Calculated properties

With the study of a defect in HSE06 (with r²SCAN+rVV10's lattice and size correction), we obtain for the $\mathrm{Ta_{Bi}}$ defect in rhombohedral ScBi$_3$S$_6$ (space group #148) a donor level below the CBM (HSE06) of 0.30 eV and a depth of the deepest CTL from the closest band edge (HSE06 hybrid functional) of 0.76 eV. Calculations on the $\mathrm{Ti_{Lu}}$ defect in cubic LuGG (Lu$_3$Ga$_5$O$_{12}$) (space group #230) with the study of a defect in HSE06 (with r²SCAN's lattice and size correction) yield a donor level below the CBM (HSE06) of 2.56 eV, an E$_A$ − E$_{VBM}$ of the defect (HSE06) of 4.65 eV and a depth of the deepest CTL from the closest band edge (HSE06 hybrid functional) of 2.56 eV.